1. hexagonal La$_{2}$GaAl$_{2}$Ge (P$\bar{6}$m2), (0001)-plane biaxial strain: -0.5%: r²SCAN strain along the (0001) plane normal 0.376 %
2. orthorhombic Ca$_{2}$Al$_{2}$Hf$_{2}$O$_{9}$ (Pbcn), F incorporated on the O sublattice, Wyckoff 8d, x = 0.01, y = 0.23, z = 0.93: r²SCAN with HSE06 band edges (remark: further charges may be stable) ZPL energy for hole capture by the 0 charge state 5.60 eV, reorganisation energy λ for hole capture by a centre of charge 0 1.30 eV, ⟨ħω⟩ (h⁺ capture, initial q = 0) 68 meV, lower limit of the Huang-Rhys parameter for hole capture at q = 0 19.2, classical barrier for nonradiative hole capture in charge state 0 3.57 eV, emission maximum assuming radiative hole capture by a center of charge 0 4.30 eV
3. monoclinic InWO$_{4}$Cl (C2/m): HSE calculated bandgap energy 5.60 eV
4. tetragonal LaY$_{4}$Ag$_{5}$ (P4/mmm): r²SCAN mean Bader atomic volume of lanthanum 25.1 Å3, mean Bader atomic volume of yttrium 17.2 Å3, mean Bader atomic volume of silver 30.3 Å3
5. SrS(100) covered by LaPd$_{3}$(100): r²SCAN+rVV10 (remark: this method failed a lab check: work of separation) interfacial work of separation 1.28 J/m2
6. Li4Sn3S8 (R-3m): HSE calculated bandgap energy 1.91 eV
7. monoclinic Ca$_{5}$Si$_{2}$N$_{6}$ (C2/m), N antisite on the Si site, Wyckoff position 4i (0.35, 0, 0.93), at the chemical potential limit that most favours the defect: r²SCAN with HSE06 band edges (remark: further charges may be stable) formation energy in the +1 charge state with the Fermi level at the valence band maximum 2.80 eV, formation energy in the 0 charge state with the Fermi level at the valence band maximum 4.67 eV, formation energy in the -1 charge state with the Fermi level at the valence band maximum 6.02 eV, formation energy in the -2 charge state with the Fermi level at the valence band maximum 8.69 eV, formation energy in the -3 charge state with the Fermi level at the valence band maximum 10.99 eV
8. SnGeO4 (I-4): HSE density ρ 3.606 g/cc, average nearest-neighbor distance 1.772 Å, lattice parameter a 5.451 Å, c-axis length 7.914 Å, average nearest-neighbor distance at the 4-coordinate Sn site 1.933 Å